First-principles data

r2SCAN gives HfRuSi in P-62m a volume of 15.5 Å³ per atom. r²SCAN+rVV10 predicts that triclinic C14H12O3 in P-1, triclinic has a volume of 9.6 Å³ per atom. PBEsol predicts that monoclinic CrTi2HfC2N2 in Cm, monoclinic (Cm-ordered, unlike-pair fraction 42%) has a volume of 9.9 Å³ per atom. r2SCAN predicts that orthorhombic SrY4O6 in Cmcm, orthorhombic has a volume of 14.5 Å³ per atom. r2SCAN predicts that orthorhombic PdGe2 in Cmce, orthorhombic has a volume of 17.4 Å³ per atom. r2SCAN predicts that SrLa in P4/nmm has a volume of 46.8 Å³ per atom. SevenNet-l3i5 (machine-learned potential) predicts that orthorhombic Pb2CuS3 in Immm, orthorhombic has a volume of 23.6 Å³ per atom. PBEsol gives monoclinic K3La2YTe6 in C2/m, monoclinic a volume of 36.6 Å³ per atom. r²SCAN+U predicts that tetragonal Fe(SeO4)Cl in P4/nmm, tetragonal has a volume of 14.9 Å³ per atom. r2SCAN predicts that orthorhombic Nd2Ga2Ge in Cmcm, orthorhombic has a volume of 23.5 Å³ per atom. r2SCAN predicts that ZnMnFe4O8 in F-43m has a volume of 10.8 Å³ per atom. r2SCAN predicts that orthorhombic Pt3AuO6 in Cmmm, orthorhombic has a volume of 11.8 Å³ per atom.